Computed values

Within MACE-MPA-0 (machine-learned potential), Ag$_{2}$TiSe$_{3}$ in Cmc2$_{1}$, No. 36 is found to have a unit cell volume of 651.9 Å³, a number of formula units Z of 4 and a volume per atom of 27.16 Å³.